Simulation summary

| compound | symmetry | method | distance to the convex hull [meV per atom] | energy of cohesion [eV/atom] | DOS at the Fermi level [per eV per atom] | unrenormalised electronic heat capacity coefficient [mJ/(mol K²)] | density ρ [g/cm³] | ΔH_f (incl. SOC) [eV/atom] |
|---|---|---|---|---|---|---|---|---|
| cubic Ba4Re6O19 | I23 | r2SCAN | 9 | 5.92 | 0.34 | 23.2 | 7.90 | -2.209 |